Computed values

## BaSeTe (Imm2, orthorhombic), n-type conduction
HSE06 with spin–orbit coupling results
thermoelectric power at 600 K and a carrier density of 1e+18 cm⁻³: -8 μV K⁻¹
thermoelectric power at 600 K and a carrier density of 1e+19 cm⁻³: -7 μV K⁻¹
thermoelectric power at 600 K and a carrier density of 1e+20 cm⁻³: -7 μV K⁻¹
thermoelectric power at 600 K and a carrier density of 1e+21 cm⁻³: -1 μV K⁻¹

## Ba$_{2}$InSbSe$_{5}$ (Cmc2$_{1}$, orthorhombic), (100) surface plane, outermost layer Ba$_{2}$InSbSe$_{5}$, subsurface Ba$_{2}$InSbSe$_{5}$, from the bulk band edges
r2SCAN+rVV10 results
surface ionization potential: 4.59 eV

## LaFe6Ga6 (Immm)
r²SCAN results
number of electrons in occupied 5d states per La atom: 2.7
occupied La 5d band center relative to the Fermi level: -2.71 eV
number of electrons in occupied 4f states per La atom: 0.2
occupied La 4f band center relative to the Fermi level: -1.74 eV
number of electrons in occupied 3d states per Fe atom: 6.7
occupied Fe 3d band center relative to the Fermi level: -2.46 eV

## HfLi$_{4}$MnO$_{6}$ (C2, monoclinic)
r2SCAN+U results
N$_{V}$ (300 K): 2.6e+20 cm⁻³
valence-band separation E$_{v1}$ − E$_{v2}$ within the VBM spin channel: 0.02 eV
E$_{VBM}$ − E$_{VBM}$(opposite spin): 0.08 eV

## Cu$_{2}$P$_{2}$Y (P$\bar{3}$m1, trigonal)
r²SCAN results
real part of the relative permittivity at 633 nm: 2.8
ε$_{2}$ at 633 nm: 6.7

## B$_{4}$C$_{32}$Rb$_{3}$ (P2/m, monoclinic)
r²SCAN results
V/N: 14.6 Å^3/atom

## PdAuIn (I4mm)
r²SCAN results
ΔE$_{f}$: -0.36 eV atom⁻¹

## AlHf$_{2}$N$_{3}$ (Immm, orthorhombic), in the unit cell of Hf$_{2}$ZrN$_{3}$
PET-OMat-S (machine-learned potential) results
lowest optical phonon frequency at Γ (imaginary shown as negative): -39.23 cm-1

## In$_{3}$Rh (Cmcm, orthorhombic)
r²SCAN results
electric field gradient (EFG) V$_{zz}$ at rhodium nuclei: -3.70 ×10²¹ V/m²
Rh quadrupolar asymmetry parameter η$_{Q}$: 0.90

## CeO$_{48}$PoSr$_{23}$Te$_{7}$ (P1, triclinic)
r2SCANh results
ρ: 5.58 g/cm3
energy relative to competing phases: 33 meV atom⁻¹

## alpha-As$_{2}$Te$_{3}$ (C2/m, monoclinic), vanadium-for-As substitution (6-fold site), site fraction 1/12
r2SCAN+rVV10 results
cell parameter a: 14.59 Å
b-axis lattice constant: 4.010 Å
lattice parameter c: 9.978 Å
average bond length at the dopant site (6 nearest neighbors): 2.777 Å
change in average atomic volume: -0.841 %

## AsHfZr (Pnma, orthorhombic)
r²SCAN results
average interband ε₂ between 800 and 2500 nm: 29